MgV4O10 (#2) was studied in r²SCAN+U, where its K/G equals 1.96, its P-wave velocity V_P equals 5.97 km/s, its shear-wave speed c_s equals 3.29 km/s, its mean acoustic wave velocity equals 3.67 km/s, its Debye temperature equals 459 K and its minimum lattice thermal conductivity κ_min equals 1.2 W/(m K).

When HfO2 (phase not stated) is measured, the electronic permittivity is 4 (refractive index squared) and the refractive index is 1.95 (infrared). HfO2 (Pbcn) was studied in r2SCAN meta-GGA, where its high-frequency relative permittivity equals 4.38, its ionic contribution to the dielectric constant equals 17.2, its real part of the refractive index equals 2.09, its Δn equals 0.072, its optical reflectivity at photon energies below E_g equals 0.125 and its α_e equals 4.65 Å³ per formula unit.

MnFeZn4 (#123) was studied in r2SCAN meta-GGA, where its local magnetic moment on Mn equals 3.76 μB and its local magnetic moment on Fe equals 2.88 μB.

SrGe(PO4)2 (#12) was studied in r2SCAN meta-GGA (remark: has imaginary modes), where its most negative vibrational frequency of the lattice equals -47 1/cm, its maximum phonon frequency equals 1227 1/cm and its highest zone-centre LO frequency equals 1227 1/cm.

La4CrOS6 (#8) was studied in r2SCAN meta-GGA, where its shortest La–O distance equals 2.36 Å, its shortest Cr–S distance equals 2.43 Å and its shortest La–S distance equals 2.82 Å.

Within r²SCAN+U, KCu2H3P2O8F2 (#12) is found to have a size of the Cu NMR quadrupolar coupling C_Q of 111 MHz, a position of the highest-frequency peak in the copper NQR spectrum of 55.9 MHz, a P-site V_zz of 8.76 ×10²¹ V/m², an asymmetry parameter η of the P EFG tensor of 0.22, a F-site V_zz of 16.8 ×10²¹ V/m² and an asymmetry parameter η of the F EFG tensor of 0.03.

Within GGA-PBEsol, Fe4Pt2Au3 (#44) is found to have a calculated band gap of 0.0 eV.

Within r2SCAN meta-GGA, Ce2Ir3Cu (#166) is found to have an average volume per atom of 18 Å^3/atom.